Computed values

[r2SCAN with HSE06 band edges] ordered Mg0.75Zn0.25O (No. 65), O interstitial (O(i)), in the growth limit that most favours this defect: formation energy with Fermi level at valence band top (charge 0) = 3.56 eV, formation energy with Fermi level at valence band top (charge -1) = 8.09 eV, formation energy with Fermi level at valence band top (charge -2) = 12.33 eV